DFT results

YV₆Sn₆ [P6/mmm] / GGA-PBE / unit cell volume (Z = 1): 243.3 Å³
Sr₄N₂HCl [R3̄m] / optPBE-vdW / unit cell volume (hexagonal axes): 522.0 Å³ / number of atoms in the cell: 24
BiThTe [I4/mmm] / r²SCAN+rVV10 / unit cell volume: 371.9 Å³ / number of formula units Z: 4
SrAg₅ [P6/mmm] / AM05 / unit cell volume (Z = 1): 127.9 Å³